r²SCAN gives YRu2P2 (space group I4/mmm) a rms displacement at 298 K (Y, c) of 0.066 Å, a rms displacement at 298 K (Y, perpendicular to c) of 0.077 Å, a rms displacement at 298 K (Ru, c) of 0.071 Å, a rms displacement at 298 K (Ru, perpendicular to c) of 0.050 Å, a rms displacement at 298 K (P, c) of 0.068 Å and a rms displacement at 298 K (P, perpendicular to c) of 0.061 Å.

r2SCAN+rVV10 gives GeI2 (space group No. 186) a rms displacement at 298 K (Ge, c) of 0.187 Å, a rms displacement at 298 K (Ge, perpendicular to c) of 0.149 Å, a rms displacement at 298 K (I, c) of 0.141 Å and a rms displacement at 298 K (I, perpendicular to c) of 0.123 Å.

r²SCAN predicts that C40 Si2Ti has a rms displacement at 298 K (Ti, c) of 0.054 Å, a rms displacement at 298 K (Ti, perpendicular to c) of 0.056 Å, a rms displacement at 298 K (Si, c) of 0.066 Å and a rms displacement at 298 K (Si, perpendicular to c) of 0.073 Å.

r²SCAN gives C2F6Na2O4Sb2 (space group No. 15) a rms displacement at 298 K (F, a) of 0.154 Å, a rms displacement at 298 K (F, b) of 0.162 Å and a rms displacement at 298 K (F, c) of 0.174 Å.

r²SCAN gives LaAlO3 (space group Cmcm) a rms displacement at 298 K (La, a) of 0.071 Å, a rms displacement at 298 K (La, b) of 0.070 Å, a rms displacement at 298 K (La, c) of 0.069 Å, a rms displacement at 298 K (Al, a) of 0.072 Å, a rms displacement at 298 K (Al, b) of 0.071 Å and a rms displacement at 298 K (Al, c) of 0.062 Å.

r²SCAN predicts that heidornite (B5Ca3ClH2Na2O18S2) has a rms displacement at 298 K (O, a) of 0.100 Å, a rms displacement at 298 K (O, b) of 0.108 Å and a rms displacement at 298 K (O, c) of 0.110 Å.

r²SCAN predicts that La3O3Sb (space group No. 12) has a rms displacement at 298 K (La, a) of 0.085 Å, a rms displacement at 298 K (La, b) of 0.077 Å, a rms displacement at 298 K (La, c) of 0.085 Å, a rms displacement at 298 K (Sb, a) of 0.095 Å, a rms displacement at 298 K (Sb, b) of 0.086 Å and a rms displacement at 298 K (Sb, c) of 0.093 Å.

r2SCAN+rVV10 predicts that C12H12Ag2N8Zn (space group No. 114) has a rms displacement at 298 K (N, c) of 0.146 Å, a rms displacement at 298 K (N, perpendicular to c) of 0.138 Å, a rms displacement at 298 K (H, c) of 0.223 Å and a rms displacement at 298 K (H, perpendicular to c) of 0.211 Å.

r²SCAN gives O8ScV2Y (space group No. 119) a rms displacement at 298 K (Y, c) of 0.075 Å, a rms displacement at 298 K (Y, perpendicular to c) of 0.071 Å, a rms displacement at 298 K (Sc, c) of 0.087 Å, a rms displacement at 298 K (Sc, perpendicular to c) of 0.082 Å, a rms displacement at 298 K (V, c) of 0.071 Å and a rms displacement at 298 K (V, perpendicular to c) of 0.072 Å.

r2SCAN+U gives O6SbScV (space group No. 15) a rms displacement at 298 K (Sc, a) of 0.070 Å, a rms displacement at 298 K (Sc, b) of 0.073 Å, a rms displacement at 298 K (Sc, c) of 0.065 Å, a rms displacement at 298 K (V, a) of 0.059 Å, a rms displacement at 298 K (V, b) of 0.057 Å and a rms displacement at 298 K (V, c) of 0.074 Å.

r²SCAN predicts that Ca(PF6)F (space group P-1) has a rms displacement at 298 K (F, a) of 0.130 Å, a rms displacement at 298 K (F, b) of 0.146 Å and a rms displacement at 298 K (F, c) of 0.140 Å.

r²SCAN gives Dy3NiGaSe7 (space group P63) a rms displacement at 298 K (Dy, c) of 0.097 Å, a rms displacement at 298 K (Dy, perpendicular to c) of 0.101 Å, a rms displacement at 298 K (Ni, c) of 0.104 Å, a rms displacement at 298 K (Ni, perpendicular to c) of 0.101 Å, a rms displacement at 298 K (Ga, c) of 0.085 Å and a rms displacement at 298 K (Ga, perpendicular to c) of 0.099 Å.